DFT results

We ran r²SCAN+U on the (110) surface of F8 Mn3 Pd1 [#65] and found that its surface energy per unit area is 0.70 J/m^2.
We ran r²SCAN with spin–orbit coupling on n-type carriers in HfZrO4 (HZO) [#125] and found that its S (900 K, doping 1e+18 cm⁻³) is -626 uV/K, its S (900 K, doping 1e+19 cm⁻³) is -428 uV/K, its S (900 K, doping 1e+20 cm⁻³) is -237 uV/K and its S (900 K, doping 1e+21 cm⁻³) is -89 uV/K.
When Al1 Cr1 H6 [#148] is calculated with HSE06 (remark: without LO-TO splitting), the highest optical phonon frequency at Γ is 2042 1/cm.
When Al2 S1 Si1 [#122] is calculated with HSE06, the optical dielectric constant is 8.41, the optical refractive index is 2.90, the birefringence magnitude is 0.080, the sub-gap reflectivity R is 0.237 and the electronic polarizability αe is 14.7 Å³ per formula unit.
We ran r²SCAN on Mn1 Ru1 Si2 [#123] and found that its Mn 3d electron count per atom (filled states) is 6.3, its band center ε_3d − EF of occupied Mn states is -1.86 eV, its Ru 4d electron count per atom (filled states) is 7.6, its band center ε_4d − EF of occupied Ru states is -3.10 eV, its Si 3p electron count per atom (filled states) is 2.7 and its band center ε_3p − EF of occupied Si states is -5.17 eV.
When a Zn vacancy defect in columbite-type zinc metavanadate is calculated with r²SCAN with HSE06 band edges (remark: further charges may be stable), the ZPL (e⁻ capture at q = +2) is 1.90 eV, the reorganization energy for electron capture by the q = +2 defect is 0.94 eV, the peak emission energy Eem for electron capture at charge +2 (if radiative) is 0.96 eV and the emission bandwidth at 300 K for electron capture by a center of charge +2 is 0.63 eV.
We ran r²SCAN with spin–orbit coupling on C2H10AlN [#14] and found that its valence-band spin splitting is 0.00 meV, its α (VB spin splitting) is 0.00 eV Å, its CB spin splitting is 0.00 meV and its CB spin-splitting coefficient α is 0.00 eV Å.
We ran r²SCAN on Sc4Cu3Al [P4/mmm] and found that its real part of the dielectric function at 633 nm is -0.17 and its imaginary part of the relative permittivity at 633 nm is 11.
When ZrVRh6 [P4/mmm] is calculated with r²SCAN, the interband imaginary permittivity ε″ at 3 eV is 24 and the interband imaginary permittivity ε″ at 5 eV is 8.6.
We ran rVV10 on a neutral S vacancy defect (next to 2 Re and 1 V) in Mo1 Re1 S8 V2 [#25] (24-atom cell, from the pure elements) and found that its defect formation enthalpy ΔHf is 2.90 eV.
We ran r²SCAN+rVV10 with HSE06 band edges on Se on As's site in Sr2MgAs2 [Cmc21] (site 4a at 0 0.44 0.8, in the growth that favours it most) (remark: further charges may be stable) and found that its formation energy (charge +1, Fermi level at VBM) is -0.54 eV and its formation energy (charge 0, Fermi level at VBM) is 1.28 eV.
We ran r²SCAN on La3Zn3In2 [Cmcm] and found that its La 5d electron count per atom (filled states) is 2.4, its band center ε_5d − EF of occupied La states is -1.60 eV, its La 4f electron count per atom (filled states) is 0.1, its band center ε_4f − EF of occupied La states is -1.00 eV, its Zn 3d electron count per atom (filled states) is 9.9 and its band center ε_3d − EF of occupied Zn states is -7.13 eV.
We ran r²SCAN+rVV10 on F-43m VFeSb(100) on Fm-3m MgO(100) and found that its work per unit area to separate the interface into two free surfaces is 1.13 J/m^2, its shortest film–substrate distance is 1.92 Å and its dipole potential step across the interface is 0.961 eV.
When Au6 Ga1 Zn2 [#12] is calculated with r²SCAN, the unscreened Drude plasma frequency ħω_p is 7.36 eV, the lowest bare plasma energy over all polarisations is 7.08 eV, the −ε′/ε″ (633 nm) is 1.5, the fraction of incident sunlight absorbed by an opaque specimen is 20 %, the T_vis of a 10 nm film is 30 % and the width of the hyperbolic frequency range is 0.00 eV.
When a MgO2H2(0001)/MgCl2(0001) junction is calculated with r²SCAN+rVV10 with HSE06 band edges, the barrier height for holes going from the film to the substrate is 3.43 eV and the barrier height for electrons going from the substrate to the film is 2.97 eV.
We ran HSE06 on Cu1 Ti1 Zr1 [#129] and found that its lowest q = 0 optical phonon frequency ν_opt (minus sign if imaginary) is 82.70 1/cm.